{"compound": "CoAl2", "space_group": "P4/mmm", "method": "r2SCAN", "electronic density of states at the Fermi level N(EF) [per eV per atom]": 0.45}